compound & symmetry & functional & volume of the unit cell [Å³] & number of formula units Z \\
\hline
MoO₁₂W₃ & P4 & PET-OMat-S (machine-learned potential) & 227.0 & 1 \\